Calculations on CuY3GeSe7 (space group No. 173) with r²SCAN (remark: without LO-TO splitting) yield a maximum zone-center phonon frequency (no LO-TO splitting) of 298 cm^-1.